First-principles data

## tetragonal SrPdF4 (I4/mcm, #140)
r²SCAN results
unit cell volume: 362.6 Å³
number of formula units Z: 4

## wurtzite CdTe
MACE-MPA-0 (machine-learned potential) results
cell volume V: 147.4 Å³
number of formula units Z: 2

## zinc-blende ZnTe
PBE+D3 results
unit cell volume: 234.2 Å³
number of atoms in the cell: 8

## orthorhombic HfMnSi (Pnma, #62)
r²SCAN results
cell volume (Z = 4): 187.6 Å³